Calculated properties

Crystal, Symmetry, System, Method, Average surface energy of the two slab faces [J m-2], Half the trace of the mean surface stress tensor (tensile positive) [N/m]
CaSrBa₂Se₄(101̄) surface, "P2/m, #10", "BaCaSe₂-terminated, with Se beneath and, on the other side, Se-terminated, with BaSr beneath", r2SCAN+rVV10, 0.47, 0.8
Ga₂V₆C(001) surface, "I4/mmm, #139", "V₄C-terminated, with V beneath and, on the other side, V-terminated, with 2 Ga beneath", DFT-r2SCAN, 2.36, 2.3